Simulation summary

1. C1 Mo2 Si2 Y2 (space group #12): r2SCAN elastic constant C11 267 GPa, elastic constant C12 126 GPa, elastic constant C13 80.9 GPa, elastic constant C22 195 GPa, elastic constant C23 97.9 GPa, elastic constant C33 248 GPa